When monoclinic Bi₃SbO₂S₄ (No. 8) (at 1.5 GPa) is calculated with SevenNet-l3i5 (machine-learned potential), the atomic volume is 22 Å^3/atom. We ran MACE-MPA-0 (machine-learned potential) on SnGe3 (R-3m) and found that its atomic volume is 26 Å^3/atom.